PtVO3 [P-1] | r2SCAN+U (remark: without scattering by spins) | κ_L along a at 300 K (BTE, r2SCAN+U) 9.83 W/m-K | b-axis κ_L at 300 K from the phonon BTE with r2SCAN+U 4.75 W/m-K | c-axis lattice thermal conductivity at 300 K from the Boltzmann transport equation with r2SCAN+U 7.78 W/m-K | r2SCAN+U Boltzmann-transport lattice thermal conductivity κ_l along the highest-κ direction at 300 K 11.46 W/m-K | average κ_L at 300 K without isotope scattering (r2SCAN+U, phonon BTE) 8.63 W/m-K
Li2MnF6 [P42/mnm] | r2SCAN+U (remark: without scattering by spins) | κ_L along a at 300 K (BTE, r2SCAN+U) 3.71 W/m-K | b-axis κ_L at 300 K from the phonon BTE with r2SCAN+U 3.71 W/m-K | c-axis lattice thermal conductivity at 300 K from the Boltzmann transport equation with r2SCAN+U 2.91 W/m-K | r2SCAN+U Boltzmann-transport lattice thermal conductivity κ_l along the highest-κ direction at 300 K 3.71 W/m-K | average κ_L at 300 K without isotope scattering (r2SCAN+U, phonon BTE) 3.45 W/m-K